Compound & Symmetry & Method & Result & observed \\
\hline
FrAgThTe$_3$ & Cmcm & r2SCAN+rVV10 & E$_{hull}$ 0.0 meV/atom; ρ 6.94 g cm⁻³; energy of formation including the spin-orbit interaction -1.188 eV per atom & - \\
RbMn(SeO4)2 & P-1 & DFT (r2SCAN) & E$_{hull}$ 29 meV/atom; cohesive energy 3.87 eV per atom; ρ 3.79 g cm⁻³ & - \\
CaC$_2$ & C2/m & DFT (r2SCAN) & E$_{hull}$ 94 meV/atom; cohesive energy 5.91 eV per atom; ρ 2.23 g cm⁻³ & CaC2 (I4/mmm): density = 2.22 g/cm³ (specific gravity) \\
KTlHgSe$_2$ & Pccm & r2SCAN+rVV10 & E$_{hull}$ 128 meV/atom; cohesive energy 2.45 eV per atom; ρ 4.82 g cm⁻³; energy of formation including the spin-orbit interaction -0.545 eV per atom & - \\
CaAl$_2$Si$_2$O$_8$ & P$\bar{1}$ & DFT (r2SCAN) & E$_{hull}$ 19 meV/atom; cohesive energy 6.41 eV per atom; ρ 2.71 g cm⁻³ & CaAl2Si2O8 (anorthite, P-1): density = 2.76 g/cm³ (specific gravity) \\
SrAl2SiS6 & C2/c & r2SCAN+rVV10 & E$_{hull}$ 81 meV/atom; cohesive energy 4.61 eV per atom; ρ 2.45 g cm⁻³ & - \\
FrVI$_3$ & P6$_3$/mmc & r2SCAN+U+rVV10 & E$_{hull}$ 0.0 meV/atom; ρ 5.55 g cm⁻³; energy of formation including the spin-orbit interaction -1.181 eV per atom & - \\
NaLiAc$_2$Te$_4$ & P2/m & r2SCAN+rVV10 & E$_{hull}$ 45 meV/atom; cohesive energy 4.17 eV per atom; ρ 5.89 g cm⁻³; energy of formation including the spin-orbit interaction -1.605 eV per atom & - \\
K$_2$NiP$_2$ & Cmcm & DFT (r2SCAN) & E$_{hull}$ 0.0 meV/atom; cohesive energy 3.21 eV per atom; ρ 2.71 g cm⁻³ & - \\
Cs$_3$NaZn$_2$Cl$_8$ & P$\bar{3}$m1 & r2SCAN+rVV10 & E$_{hull}$ 9 meV/atom; cohesive energy 3.22 eV per atom; ρ 3.26 g cm⁻³ & - \\
Mg$_2$HgF$_6$ & P$\bar{3}$1m & DFT (r2SCAN) & E$_{hull}$ 35 meV/atom; cohesive energy 4.08 eV per atom; ρ 5.28 g cm⁻³; energy of formation including the spin-orbit interaction -3.052 eV per atom & - \\
Na$_2$CaCdF$_6$ & P2$_1$/c & DFT (r2SCAN) & E$_{hull}$ 49 meV/atom; cohesive energy 4.21 eV per atom; ρ 3.69 g cm⁻³ & - \\
CsCO & I4/mmm & DFT (r2SCAN) & E$_{hull}$ 338 meV/atom; cohesive energy 4.65 eV per atom; ρ 4.14 g cm⁻³ & - \\
CsAlH$_2$ & Cmcm & DFT (r2SCAN) & E$_{hull}$ 2 meV/atom; cohesive energy 2.50 eV per atom; ρ 2.81 g cm⁻³ & - \\
K2SrMgSb2 & Pmc21 & r2SCAN+rVV10 & E$_{hull}$ 2 meV/atom; cohesive energy 2.73 eV per atom; ρ 3.60 g cm⁻³; energy of formation including the spin-orbit interaction -0.863 eV per atom & - \\
C$_{19}$H$_{12}$ClN$_3$O & P$\bar{1}$ & r2SCAN+rVV10 & E$_{hull}$ 273 meV/atom; cohesive energy 5.38 eV per atom; ρ 1.57 g cm⁻³ & - \\
C19H17NS & P-1 & r2SCAN+rVV10 & E$_{hull}$ 176 meV/atom; cohesive energy 5.10 eV per atom; ρ 1.38 g cm⁻³ & - \\
monoclinic NiP$_2$ & - & DFT (r2SCAN) & E$_{hull}$ 20 meV/atom; cohesive energy 4.22 eV per atom; ρ 4.55 g cm⁻³ & density = 4.62 g/cm³ \\
C10H9CuN3O6PV & P-1 & r2SCAN+rVV10 & E$_{hull}$ 196 meV/atom; cohesive energy 5.22 eV per atom; ρ 2.22 g cm⁻³ & - \\
C4H6PtS6 & P21/c & r2SCAN+rVV10 & E$_{hull}$ 102 meV/atom; cohesive energy 4.17 eV per atom; ρ 2.98 g cm⁻³; energy of formation including the spin-orbit interaction -0.086 eV per atom & - \\
Rb$_3$VO$_2$S$_2$ & Fmm2 & r2SCAN+rVV10 & E$_{hull}$ 35 meV/atom; cohesive energy 4.30 eV per atom; ρ 3.21 g cm⁻³ & - \\
RbNaHfTe$_3$ & C2/c & r2SCAN+rVV10 & E$_{hull}$ 46 meV/atom; cohesive energy 3.78 eV per atom; ρ 5.06 g cm⁻³; energy of formation including the spin-orbit interaction -1.087 eV per atom & - \\
Y$_2$MgVO$_6$ & C2/m & r2SCAN+U & E$_{hull}$ 58 meV/atom; ρ 5.19 g cm⁻³ & - \\
CdAl2GeO6 & C2/c & DFT (r2SCAN) & E$_{hull}$ 82 meV/atom; cohesive energy 5.34 eV per atom; ρ 4.62 g cm⁻³ & - \\